LaHfF7 (P21)
functional: r2SCAN
largest linear electro-optic coefficient: 0.49 pm/V
largest EO figure of merit n³r: 1.58 pm/V
largest n³r divided by the dielectric constant along the field: 0.20 pm/V

PuGa (Immm)
functional: r2SCAN
mean net atomic charge of Pu from Bader analysis: 0.86 e
mean net atomic charge of Ga from Bader analysis: -0.86 e